Computed values

With DFT-PBEsol, we obtain for LaCuGe2 in R-3m, No. 166 a lowest optical phonon frequency at Γ (imaginary shown as negative) of 102.6 1/cm, a phonon-limited in-plane resistivity ρab at 300 K of 29.04 μΩ cm, an e-ph resistivity at 300 K (I ∥ c) of 57.63 μΩ cm, a total EPC strength λ of 0.304 and a mean free path of electrons at 300 K of 10.11 nm.
With DFT-r2SCAN, we obtain for Fe2CrAl in F-43m a calculated energy band gap of 0.00 eV.
With r2SCAN+rVV10, we obtain for SrAs2O4 in C2/m, No. 12 a ΔE_hull of 65 meV atom⁻¹, a cohesive energy of 4.73 eV per atom and a calculated density of 4.20 g/cm³.
Calculations on Sc0.7B0.3O0.91N0.39/GaN with r2SCAN with hybrid band edges (remark: a learned potential made the glass) yield a valence band offset ΔEv (positive if lower in Sc0.7B0.3O0.91N0.39) of -0.051 eV.